Formula & Space group & Functional & PDOS(E$_F$) of scandium 3d orbitals per eV per atom of Sc & PDOS(E$_F$) of carbon 2p orbitals per eV per atom of C & PDOS(E$_F$) of selenium 4p orbitals per eV per atom of Se \\
\hline
Sc$_3$CSe$_2$ & Immm & r²SCAN & 0.59 & 0.056 & 0.051 \\